## Cu2Au4Ni in I4/mmm
EAM (force field) results
lowest optical phonon at the zone centre (negative if imaginary): -40.20 cm⁻¹

## ordered GaSb0.5P0.5 in I-42d
SevenNet-l3i5 (machine-learned potential) results
lowest optical phonon at the zone centre (negative if imaginary): 78.61 cm⁻¹

## Ga3P2As in I-4m2, under biaxial strain of -2% in the (001) plane
PBEsol results
lowest optical phonon at the zone centre (negative if imaginary): 76.96 cm⁻¹

## MoTi5N6 in P-3m1
GFN1-xTB (tight binding) results
lowest optical phonon at the zone centre (negative if imaginary): -154.0 cm⁻¹